Calculated properties

At the r2SCAN+rVV10 level, Ra2ErPaO6 (space group C2/m) (remark: 4f moments left out) shows a magnetic moment of 0.00 μB/formula unit.
At the LDA level, MnAg₈ (space group I4/mmm, tetragonal) (remark: not the ground state) shows a net magnetic moment of 4.3 μB/formula unit.
At the r2SCAN+rVV10 level, KCuSe (space group P6₃/mmc, hexagonal) shows a total magnetic moment of 0.00 μB per formula unit.
At the r²SCAN level, Ca₅Ir₂ICl (space group I4/mcm, tetragonal) shows a magnetic moment of 0.00 μB per formula unit.
According to r2SCAN+rVV10, Mn3Se2S4 (space group P3m1) (remark: the magnetic order is undecided) has a net magnetic moment of 9.0 μB/formula unit.
At the r2SCANh level, Na₈Li₃Au₅O₈ (space group Amm2, orthorhombic) shows a magnetic moment per formula unit of 0.00 μB.
According to GGA-PBEsol, MoFeNi2 (space group P4/mmm) (remark: doubtful: the run may have ended in a false, metastable or unconverged electronic or spin state) has a magnetic moment of 0.00 μB per formula unit.
At the r²SCAN level, Y2Pd2Al (space group C2/c) shows a net magnetic moment of 0.00 μB per formula unit.
At the r²SCAN level, Fe₈AuB₈ (space group Pmmn, orthorhombic) (remark: the magnetic order is undecided) shows a magnetic moment of 15.45 μB per formula unit.
According to r²SCAN, YCrMoN₄ (space group P4₁22, tetragonal) has a total magnetic moment per formula unit of 0.00 μ_B.
At the rev-vdW-DF2 level, Bi₂Be₃Cl₁₂ (space group Amm2, orthorhombic) shows a magnetic moment per formula unit of 0.00 μB.
At the GGA-PBEsol level, ilmenite-type SnMnO3 (space group R-3) shows a magnetic moment of 0.00 μB per formula unit.
According to GGA-PBE, NaZrIn2 (space group P4/mmm) has a magnetic moment of 0.00 μB per formula unit.
At the r²SCAN level, CrTi₅ZrN₇ (space group R3m, rhombohedral) (remark: another spin order may be lower) shows a magnetic moment of 2.38 μB per formula unit.
According to r²SCAN, Na₂Cu₇S₆ (space group P3m1, trigonal) has a total magnetic moment per formula unit of 0.00 μB.
According to GGA-PBE, KAuF4 (space group I41/a) has a total magnetic moment per formula unit of 0.00 μB.
According to r2SCAN+rVV10, Ba₂Ca₂Sb₂O (space group I4/mmm, tetragonal) has a total magnetic moment of 0.00 μB/formula unit.
At the HSE level, BaTi₆O₁₃ (space group P1̄, triclinic) shows a net moment of 0.00 μB/formula unit.
At the HSEsol level, La₂FeRhO₆ (space group R3̄, rhombohedral) (remark: other calculations of this phase find no net moment) shows a total spin moment of 5.0 μB/formula unit.
At the r2SCAN+rVV10 level, K₂HgCdP₂ (space group Ibam, orthorhombic) shows a magnetic moment of 0.00 μB per formula unit.
At the r²SCAN level, Co3Cu5 (space group Fmmm) (remark: another spin order may be lower) shows a net magnetic moment of 5.44 μB/formula unit.
According to r2SCAN+U, zircon-type TiSiO₄ has a total magnetic moment of 0.00 μB per formula unit.
At the r²SCAN level, Mg2TaO4 (space group Immm) shows a total spin moment per formula unit of 0.00 μB.
At the GGA-PBEsol level, Pm₃Er (space group P6₃/mmc, hexagonal) (remark: 4f moments left out) shows a total magnetic moment per formula unit of 0.00 μ_B.
At the r2SCAN+U level, Cs3Fe2F9 (space group P63/mmc) shows a magnetic moment of 0.00 μB per formula unit.
At the r2SCAN+D4 level, Heusler Co₂TiSi shows a magnetic moment per formula unit of 2.0 μB.
According to r²SCAN, ZnSiO₃ (space group R3̄, rhombohedral) has a total spin moment of 0.00 μB/formula unit.
At the r2SCAN+U level, LiFeMoO₄Cl (space group P2₁/m, monoclinic) shows a magnetic moment of 0.00 μB per formula unit.
According to GGA-PBEsol, LaRh₃Ga₂ (space group P6/mmm, hexagonal) has a total spin moment per formula unit of 0.00 μB.
According to r2SCAN+U, MnSn₂F₆ (space group P2₁/c, monoclinic) has a magnetic moment per formula unit of 0.00 μB.
According to r²SCAN, Sr₅MgV₃O₁₂ (space group P31m, trigonal) (remark: another spin order may be lower) has a net magnetic moment of 3.00 μB per formula unit.
At the r2SCAN+rVV10 level, SrCu (space group P6₃/mmc, hexagonal) shows a total spin moment of 0.00 μB per formula unit.